Calculated properties

At the r²SCAN level, Hg$_3$BeS$_4$ (I-42m, #121) shows a gap slope with pressure of 33.2 meV/GPa, a calculated gap slope with log volume of -2.22 eV, a calculated least direct gap slope with log volume of -2.22 eV and a hydrostatic bulk modulus of 67.0 GPa.
According to r²SCAN, Cr$_4$GeS$_8$ (F-43m, #216) has a gap slope with pressure of -1.5 meV/GPa, a calculated gap slope with log volume of 0.09 eV, a log moment slope with log volume of 0.39 and a hydrostatic bulk modulus of 63.1 GPa.
According to r²SCAN, ordered Ba$_{0.2}$Sr$_{0.8}$TiO$_3$ (P4/mmm, #123) has a gap slope with pressure of 11.1 meV/GPa, a calculated gap slope with log volume of -2.09 eV and a hydrostatic bulk modulus of 187 GPa.